Computed values

| formula | symmetry | system | theory | result |
|---|---|---|---|---|
| monoclinic ordered NaScSe$_{0.5}$Te$_{1.5}$ | C2 | - | DD-RSH-CAM | calculated VBM–CBM gap 3.39 eV |
| tetragonal Mg$_{2}$VF$_{6}$ | P4$_{2}$/mnm | evaluated at temperature T = 600 K | r²SCAN+U | median phonon MFP for thermal transport 10 nm; κ-weighted median phonon speed 3.4 km s⁻¹; thermal-conductivity-weighted median phonon lifetime 2.6 ps |
| orthorhombic Fe$_{3}$Ni$_{3}$Pd$_{2}$ | Pmmm | - | r²SCAN | EFG tensor eigenvalue V$_{zz}$ for Pd 0.12 ×10²¹ V/m²; Pd-site field-gradient asymmetry parameter 0.82; Pd quadrupolar coupling constant C$_{Q}$ (absolute value) 1.93 MHz; highest Pd NQR frequency 0.525 MHz |
| tetragonal ScIr$_{2}$In | P4/mmm | - | PBEsol | ρ$_{0λ}$ within the basal plane 33.89 10⁻¹⁶ Ω m²; ρλ figure of merit for c-axis transport 20.81 10⁻¹⁶ Ω m² |
| tetragonal Ba$_{2}$AuScO$_{4}$ | P4/mmm | - | r²SCAN | volume per atom 17.7 A^3/atom |
| rhombohedral Bi$_{2}$ScAlO$_{6}$ | R3 | +1.5% (0001) biaxial strain | r²SCAN | frequency of the lowest Γ-point optical mode (negative values denote imaginary frequencies) 69.01 cm⁻¹; orientationally averaged electronic relative permittivity ε$_{r}$,∞ 5.404; isotropically averaged refractive index n(λ → ∞) 2.325; linear birefringence (e-ray index minus o-ray index) -0.069 |
| CsCr5S8 | C2/m | - | r²SCAN | rms vibrational amplitude of cesium along a single axis at T = 0 K 0.046 Å; rms vibrational amplitude of chromium along a single axis at T = 0 K 0.042 Å; rms vibrational amplitude of sulfur along a single axis at T = 0 K 0.048 Å |
| orthorhombic ordered ZnS$_{0.6}$Se$_{0.4}$ | Imm2 | - | r²SCAN | lattice parameter a 3.889 Å; lattice constant b 19.44 Å; cell parameter along the c axis 5.492 Å; calculated density 4.647 g/cm³; mean nearest-neighbour (NN) spacing 2.356 Å; minimum atomic pair distance r$_{min}$ 2.335 Å |